| crystal | space group | case | theory | remark | result |
|---|---|---|---|---|---|
| monoclinic Na2CrHf2Te6 | C2/m, no. 12 | - | r²SCAN+rVV10 | - | electronic density of states N(EF) with SO coupling 0.13 per eV per atom |
| Nb6FeAs2 | P-62m | - | DFT-r2SCAN | The state that began with all its spins parallel has lost its moments, and lies 15 meV per spin above this order in r2SCAN, which is far less than parallel spins do in the model. So its spins don't follow the model, and none of these values can be relied on | θCW -166 K |
| tetragonal Ca2Ti2As2OCl2 | I4/mmm, no. 139 | under biaxial strain of +0.75% in the (001) plane | DFT-PBEsol | - | mean atomic volume 18.7 Å³ per atom |
| orthorhombic Ag6Zn5In | Cmmm, no. 65 | - | DFT-r2SCAN | - | worst-axis ρ0λ 11.8 ×10⁻¹⁶ Ω m² |